First-principles data

## cubic CuSTa5 (space group F-43m, cubic)
r2SCAN results
Cu-site Vzz: 1.67 ×10²¹ V/m²
asymmetry parameter of the electric field gradient at Cu: 0.00
modulus of the copper nuclear quadrupole coupling e²Qq/h: 8.90 MHz
highest Cu NQR frequency: 4.45 MHz
S-site Vzz: -1.87 ×10²¹ V/m²
asymmetry parameter of the electric field gradient at S: 0.00

## tetragonal HSbSr2 (space group P4/nmm, tetragonal)
r²SCAN+rVV10 shifted to the HSE06 gap results
n∞: 2.75
high-frequency dielectric constant ε∞: 7.59
index of refraction n for 589 nm light: 3.26
long-wavelength birefringence: 0.013
refractive-index anisotropy at 589 nm: 0.020
photon energy hν at the 1 per micron onset of direct absorption: 1.78 eV

## tetragonal Br4Cs2I2Np (space group I4/mmm, tetragonal)
r²SCAN+rVV10 results
electron effective mass: 5.00 mₑ

## trigonal Al8Sr3Y (space group P3m1, trigonal)
PET-OMat-S (machine-learned potential) results
E_f: -0.31 eV per atom

## U2W2C3 (space group C2/m)
r2SCAN results
calculated band-gap energy (incl. SOC): 0.00 eV

## trigonal MoRh2Zr3 (space group P-3m1, trigonal), Pd at the Rh position (site 1 of 3), 1 in 12
r²SCAN+SOC results
substitution energy: 0.60 eV

## orthorhombic Si5Y3 (space group Fdd2, orthorhombic)
r2SCAN results
n(Y 4d) per atom summed over filled states: 2.3
mean energy of the filled yttrium 4d states measured from the Fermi level: -2.64 eV
n(Si 3p) per atom summed over filled states: 2.9
mean energy of the filled silicon 3p states measured from the Fermi level: -3.53 eV

## tetragonal InLa2MgN (space group P4/mmm, tetragonal)
r2SCAN results
average QTAIM charge of La: 1.39 e
average QTAIM charge of Mg: 1.40 e
average QTAIM charge of In: -2.11 e
average QTAIM charge of N: -2.08 e